Calculated properties

Crystal; Symmetry; Theory; Remark; Result
LaVSb3; Pbcm; r2SCAN+rVV10; -; "largest atomic moment 2.05 μB; magnetisation 0.00 T; size of the spin polarisation at Fermi level 0.00 %; lead of parallel spins over the best other order -72 meV per magnetic atom"
BaLaZr3Os2SnS; I4/mmm; r2SCAN; the magnetic order is undecided; "largest atomic moment 0.25 μB; magnetisation 0.00 T; size of the spin polarisation at Fermi level 0.00 %; lead of parallel spins over the best other order -4 meV per magnetic atom"
Mn2MoO6; P-1; r2SCAN+U; the magnetic order is undecided; "largest atomic moment 4.09 μB; magnetisation 0.30 T; lead of parallel spins over the best other order -12 meV per magnetic atom"
Ag7CdMnIn7Te12Se4; P1; r2SCAN+rVV10; -; "largest atomic moment 4.30 μB; magnetisation 0.00 T; lead of parallel spins over the best other order -5 meV per magnetic atom"